Within r²SCAN, monoclinic LaPd3Si2 (C2/m) is found to have a states at the Fermi level of 0.44 per eV per atom. Within r²SCAN, monoclinic TlCr3S5 (C2/m) (600 K) is found to have a cubic forces at classical thermal displacements percent of harmonic of 23, a four phonon percent of heat carrying phonons scattering of 26 and a tunnelling percent of conductivity of 19.